DFT-HSE06 run on tetragonal CuPtCo2 [P4mm] (remark: another spin order may be lower) finished: M_tot = 4.14 μB per formula unit
r²SCAN+rVV10 run on orthorhombic In2Er5Sb2 [Cmce] (remark: 4f moments left out; the magnetic order is undecided) finished: net moment = 0.84 μB/formula unit
DFT-r2SCAN run on V4AlC4 [I4/m] finished: magnetic moment = 0.00 μB per formula unit
DFT-r2SCAN run on tetragonal AgPt2Fe [P4/mmm] finished: total magnetic moment = 0.00 μB per formula unit
DFT-HSE06 run on tetragonal NiPb15S32 [I4] finished: magnetic moment = 0.00 μB per formula unit
DFT-HSE06 run on Li3CaV3O3H9F23 [P3] finished: total magnetic moment = 0.00 μB per formula unit
PBE0 run on GdNbO4 [I41/a] (remark: other calculations of this phase find no net moment) finished: magnetic moment = 7.00 μB/formula unit
DFT-r2SCAN run on NbCo8 [I4/mmm] finished: magnetic moment per formula unit = 12.08 μB
MS0 run on tetragonal CoTaTiSi2 [I-4m2] (remark: another spin order may be lower) finished: magnetic moment = 2.22 μB/formula unit
DFT-r2SCAN run on monoclinic B2S3 [Cm] finished: total magnetic moment per formula unit = 0.00 Bohr magnetons
r²SCAN+U run on Sr2CrMoO6 [P21/c] finished: total spin moment = 2.0 μB/formula unit
DFT-r2SCAN run on tetragonal Sn2Ru4TaY [I4_1/amd] finished: total magnetic moment per formula unit = 0.00 Bohr magnetons
r²SCAN+D4 run on monoclinic SOF2 [P2_1] finished: total magnetic moment = 0.00 μB/formula unit
DFT-r2SCAN run on monoclinic BaPdSe2O6 [C2/m] finished: total magnetic moment per formula unit = 0.00 μB
optB86b-vdW run on MnCo3Ga4 [P4/mmm] finished: net magnetic moment = 2.37 μB/formula unit
DFT-PBEsol run on Fe2CoNi9 [P4/mmm] finished: M_tot = 12.51 μB per formula unit
DFT-HSE06 run on tetragonal AlPO4 [I-4] finished: total spin moment = 0.00 μB/formula unit
r²SCAN+rVV10 run on hexagonal BiAuYb [P6_3mc] finished: net moment per formula unit = 0.00 μB
DFT-r2SCAN run on trigonal SnO2 [P-3m1] finished: magnetic moment per formula unit = 0.00 μB
optB86b-vdW run on TiOF2 [P4/mmm] finished: total magnetic moment per formula unit = 0.00 μB
DFT-PBE run on full-Heusler MnCo2Si finished: magnetic moment per formula unit = 5.00 μB
DFT-r2SCAN run on trigonal InHfB [P-3m1] finished: total spin moment = 0.00 μB per formula unit
DFT-r2SCAN run on Ti7WRu6 [R-3] finished: total spin moment = 0.00 μB/formula unit
r²SCAN+rVV10 run on tetragonal Bi2ZnCa [I4/mmm] finished: total spin moment = 0.00 μB/formula unit
DFT-PBEsol run on HfFeAs [P-62m] (remark: not the ground state) finished: magnetic moment = 1.06 μB/formula unit
PBEsol+SOC run on KMoCl6 [R-3] (remark: another spin order may be lower) finished: total spin moment per formula unit = 0.99 μB
r²SCAN+U run on triclinic CrZnO3 [P-1] finished: magnetic moment = 2.0 μB/formula unit
DFT-r2SCAN run on trigonal Al4LaBaH [P3m1] finished: magnetic moment per formula unit = 0.00 μB
DFT-r2SCAN run on orthorhombic Nb2CuO6 finished: M_tot = 0.00 μB per formula unit
DFT-r2SCAN run on rhombohedral Ir8La3Li [R3m] (remark: the magnetic order is undecided) finished: total magnetic moment per formula unit = 0.55 Bohr magnetons
DFT-r2SCAN run on Na3InO3 [Pnma] finished: magnetic moment = 0.00 μB per formula unit
r²SCAN+rVV10 run on hexagonal MgCsSb [P6_3/mmc] finished: magnetic moment = 0.00 μB per formula unit